{"formula": "GdOH", "sg": "R-3m", "xc": "PBEsol", "unit cell volume (hexagonal axes, Z = 6) [Å³]": 233.1, "volume per atom [Å³]": 12.95}